EuNpO3 [Pnma] was studied in r2SCAN shifted to the HSE06 gap, where its calculated onset above band gap equals 0.02 eV, its onset of direct absorption at 10 per μm equals 1.78 eV, its direct absorption at 589 nm equals 36 per μm and its efficiency of an ideal solar cell 0.5 μm thick by direct absorption equals 29.8 %.

Within DFT-HSE06, Ta6NbVC4 [P3m1] is found to have a calculated gap between filled and empty levels of 0.000 eV.

Within DFT-HSE06, Dy substituting for Cu in delafossite CuO₂Rh [R3̄m] (remark: further charges may be stable; 4f levels left out) is found to have a transition level above valence band (+2/+1) of 2.00 eV, a transition level below conduction band (+2/+1) of 0.25 eV, a transition level above valence band (+1/0) of 2.19 eV and a transition level below conduction band (+1/0) of 0.06 eV.

MnCo2PtN [P4/mmm] was studied in r2SCAN + SOC, where its orbital moments (spins along c, Co) equals 0.065 μB, its orbital moments (spins along c, Pt) equals 0.074 μB and its orbital moments (spins along c, N) equals 0.003 μB.

Within DFT-PBEsol, Cs3VO2S2 [Imm2] is found to have a lowest optical phonon at the zone centre (negative if imaginary) of 32.13 cm⁻¹.

Within r2SCAN and PBEsol+U, NiIn2S4 (nickel indium sulfide) [Imma] is found to have a highest polar longitudinal frequency of 367 cm-1.

AcBeZrN3 [P21/m] was studied in DFT-r2SCAN, where its volume equals 13.7 Å³ per atom.

Within DFT-r2SCAN, HgMoO4 (mercury(II) molybdate) [C2/c] (at 300 K) is found to have a frequency below which heat is carried (50%) of 44 cm-1 and a frequency below which heat is carried (90%) of 264 cm-1.

Electrons in La2Al4O9 [Pbam] was studied in HSE06 + SOC, where its Seebeck coefficient at 900 K (doping 1e+18 per cm³) equals -715 μV/K, its Seebeck coefficient at 900 K (doping 1e+19 per cm³) equals -517 μV/K, its Seebeck coefficient at 900 K (doping 1e+20 per cm³) equals -323 μV/K and its Seebeck coefficient at 900 K (doping 1e+21 per cm³) equals -149 μV/K.

Cd0.0625Zn0.9375O/Mg0.1875Zn0.8125O on GaN(0001) was studied in HSE06 + SOC (remark: this method failed a lab check: barrier for holes), where its hole barrier from the first layer into the second equals 0.153 eV.

Within r2SCAN with HSE06 band edges, substitutional F on the O site (FO) in Ba2NdSbO6 [R-3] is found to have a zero phonon line (hole capture at charge -1) of 3.74 eV, a relaxation energy (hole capture at charge -1) of 1.48 eV, a mean phonon energy (hole capture at charge -1) of 53 meV, a lower bound on the Huang Rhys factor (hole capture at charge -1) of 27.9 and an emission peak if radiative (hole capture at charge -1) of 2.26 eV.

Within DFT-HSE06, GeSeS [P2_1/c] is found to have an electronic permittivity of 5.38, a refractive index of 2.32, a birefringence of 0.183, a reflectance below the gap of 0.158 and an electronic polarisability of 10.9 Å³ per formula unit.

ScNb2Fe9 [R-3m] was studied in DFT-r2SCAN, where its quadrupole coupling size (Nb) equals 16.0 MHz and its highest NQR line (Nb) equals 2.67 MHz.

Rb2BaFeO4 [I-4] was studied in DFT-HSE06, where its calculated band gap equals 2.90 eV.

Mg3Ag4In2 [P-3m1] was studied in DFT-r2SCAN, where its interband ε2 (3 eV) equals 11 and its interband ε2 (5 eV) equals 1.6.

Within r2SCAN+rVV10 with HSE06 band edges, substitutional N on the Te site (NTe) in GaTeCl [Pnnm] (remark: further charges may be stable) is found to have a zero phonon line (electron capture at charge 0) of 2.20 eV, a relaxation energy (electron capture at charge 0) of 0.56 eV, a mean phonon energy (electron capture at charge 0) of 30 meV, a lower bound on the Huang Rhys factor (electron capture at charge 0) of 18.6, a classical barrier to nonradiative capture (electron capture at charge 0) of 1.21 eV and an emission peak if radiative (electron capture at charge 0) of 1.64 eV.